DFT results

rhombohedral NaLuPo2 (R-3m, No. 166) by optB88-vdW => unit cell volume (hexagonal axes) 394.9 Å³, number of atoms in the cell 12
L12 Pd3Au by r²SCAN => unit cell volume 62.36 Å³, number of formula units Z 1
hexagonal YPd3Al2 intermetallic (P6/mmm, No. 191) by LDA => unit cell volume (Z = 1) 100.3 Å³
hexagonal Ta2AlB (tantalum aluminum boride) (P6_3/mmc, No. 194) by HISS+SOC => unit cell volume (Z = 2) 119.0 Å³, volume per atom 14.88 Å³
Fe3Zn6Al4 (P63/mmc) by PBE => unit cell volume 373.4 Å³, number of formula units Z 2
monoclinic MgZnHfO4 (magnesium zinc hafnium oxide) (Cm, No. 8) by PBEsol => unit cell volume 180.1 Å³, number of atoms in the cell 14, volume per atom 12.87 Å³
rhombohedral Ag3Cu3Sn2 intermetallic (R3m, No. 160) by r²SCAN => unit cell volume (hexagonal axes, 24 atoms) 396.9 Å³
trigonal LiCaGaF6 (lithium calcium gallium fluoride) (P-31c, No. 163) by r²SCAN => unit cell volume 216.9 Å³, number of atoms in the cell 18